| Compound | Space group | Method | Result |
|---|---|---|---|
| InAlCuAgS$_{4}$ | #82 | hybrid DFT (HSE06) | unit cell volume 342.6 Å³; number of formula units Z 2 |
| AgSc$_{3}$CdMg | #139 | OFR2 | unit cell volume 503.7 Å³; number of atoms in the cell 24 |
| Sn$_{2}$Cu$_{4}$Zr$_{3}$ | #189 | DFT (r2SCAN) | unit cell volume (Z = 1) 159.0 Å³ |
| AuMgSrSi$_{2}$ | #22 | DFT (PBEsol) | unit cell volume 399.2 Å³; number of formula units Z 4; volume per atom 19.96 Å³ |
| Sn$_{2}$GaY$_{8}$ | #12 | DFT (r2SCAN) | unit cell volume 638.2 Å³; number of atoms in the cell 22; volume per atom 29.01 Å³ |
| Ta4AlGeC2 | P-6m2 | AM05 | unit cell volume 111.9 Å³; number of formula units Z 1; volume per atom 13.98 Å³ |
| Ba2HfNbN4 | P4mm | DFT (r2SCAN) | unit cell volume (8 atoms) 139.8 Å³ |
| LuLaS$_{3}$ | #62 | PET-OMAD-S (machine-learned potential) | unit cell volume 474.8 Å³; number of atoms in the cell 20 |
| γ-Nb$_{4}$N$_{3}$ | #139 | PET-OMat-S (machine-learned potential) | unit cell volume 170.9 Å³; number of formula units Z 2; volume per atom 12.21 Å³ |
| AlGaIn3P5 | R3m | DFT (r2SCAN) | unit cell volume (hexagonal axes) 707.1 Å³; number of atoms in the cell 30; volume per atom 23.57 Å³ |
| TaBiSr$_{2}$O$_{6}$ | #87 | DFT (PBE) | unit cell volume (Z = 2) 304.0 Å³ |
| BeNi$_{2}$Si | #225 | DFT (r2SCAN) | unit cell volume (Z = 4) 156.6 Å³ |
| Zr$_{3}$TiO$_{8}$ | #47 | MACE-MPA-0 (machine-learned potential) | unit cell volume (12 atoms) 131.4 Å³ |
| Zn$_{3}$MgS$_{2}$Se$_{2}$ | #156 | PET-OMat-S (machine-learned potential) | unit cell volume 181.2 Å³; number of atoms in the cell 8 |
| Ga$_{2}$SrGe$_{2}$O$_{8}$ | #147 | SevenNet-l3i5 (machine-learned potential) | unit cell volume (13 atoms) 204.8 Å³ |
| MgHg2Hf3Ti3Ag3 | Cmm2 | hybrid DFT (HSE06) | unit cell volume 462.9 Å³; number of atoms in the cell 24; volume per atom 19.29 Å³ |
| K$_{4}$RbCsCl$_{6}$ | #12 | DFT (PBEsol) | unit cell volume 788.8 Å³; number of formula units Z 2 |
| In$_{3}$PAs$_{2}$ | #119 | DFT (r2SCAN) | unit cell volume 330.6 Å³; number of formula units Z 2; volume per atom 27.55 Å³ |
| Ir$_{2}$Sr$_{4}$O$_{9}$ | #164 | DFT (r2SCAN) | unit cell volume (15 atoms) 216.4 Å³ |
| SnGeO$_{4}$ | #113 | DFT (PBE) | unit cell volume 133.1 Å³; number of atoms in the cell 12; volume per atom 11.09 Å³ |
| GaNi$_{2}$Sc | #63 | MACE-MPA-0 (machine-learned potential) | unit cell volume (16 atoms) 234.2 Å³ |
| PtCo$_{8}$RhNi | #8 | MACE-MPA-0 (machine-learned potential) | unit cell volume (22 atoms) 260.2 Å³ |
| GaAlBAs3 | Cm | r2SCAN+rVV10 | unit cell volume (12 atoms) 232.3 Å³; volume per atom 19.36 Å³ |
| MoNb$_{5}$Si$_{2}$ | #115 | DFT (PBEsol) | unit cell volume (Z = 1) 126.7 Å³ |
| ZrCe$_{2}$K$_{3}$Se$_{6}$ | #12 | r2SCAN+rVV10 | unit cell volume (Z = 2) 704.2 Å³ |
| MoW$_{2}$ | #164 | DFT (PBEsol) | unit cell volume (3 atoms) 46.73 Å³ |
| Ti$_{2}$Hf$_{3}$Si$_{3}$ | #193 | DFT (r2SCAN) | unit cell volume 271.0 Å³; number of atoms in the cell 16; volume per atom 16.94 Å³ |
| SrNi2P2 | I4/mmm | DFT (r2SCAN) | unit cell volume (10 atoms) 167.8 Å³ |
| Sn$_{2}$Zr$_{5}$Si | #140 | DFT (r2SCAN) | unit cell volume 679.0 Å³; number of formula units Z 4 |
| Zn$_{3}$SiSe | #156 | rev-vdW-DF2 | unit cell volume (5 atoms) 98.82 Å³ |
| AuPt$_{3}$Ce$_{4}$ | #25 | DFT (PBEsol) | unit cell volume (Z = 1) 183.8 Å³ |
| MgSc$_{2}$O$_{4}$ | #160 | DFT (r2SCAN) | unit cell volume (hexagonal axes) 255.0 Å³; number of formula units Z 3 |